Simulation summary

Q: What does DFT-LDA give for trigonal Fe2Al in P-3m1, trigonal?
A: The longitudinal acoustic velocity (polycrystalline average) is 6.695 km/s, the polycrystalline shear wave velocity is 3.627 km/s and the Debye temperature ΘD from the average sound velocity is 535.3 K.

Q: What does MACE-MPA-0 (machine-learned potential) give for cubic CdHg3S4 in P-43m, cubic?
A: The longitudinal acoustic velocity (polycrystalline average) is 3.266 km/s, the polycrystalline shear wave velocity is 1.520 km/s and the Debye temperature ΘD from the average sound velocity is 170.0 K.

Task: estimate the SevenNet-l3i5 (machine-learned potential) result for cubic Ag4SnBi in F-43m, cubic.
Answer: longitudinal acoustic velocity (polycrystalline average) 2.857 km/s, polycrystalline shear wave velocity 1.058 km/s and Debye temperature ΘD from the average sound velocity 128.6 K

Q: What does GGA-PBEsol give for trigonal Ag3Al2GaSe6 in P31m, trigonal?
A: The longitudinal acoustic velocity (polycrystalline average) is 4.094 km/s, the polycrystalline shear wave velocity is 1.944 km/s and the Debye temperature ΘD from the average sound velocity is 236.0 K.

Task: estimate the GGA-PBEsol result for tetragonal SrPbMo2O8 in I-4, tetragonal.
Answer: longitudinal acoustic velocity (polycrystalline average) 4.393 km/s, polycrystalline shear wave velocity 2.247 km/s and Debye temperature ΘD from the average sound velocity 306.9 K

Task: estimate the GGA-PBEsol result for monoclinic Fe2IrRh6 in C2/m, monoclinic.
Answer: longitudinal acoustic velocity (polycrystalline average) 5.875 km/s, polycrystalline shear wave velocity 3.201 km/s and Debye temperature ΘD from the average sound velocity 450.2 K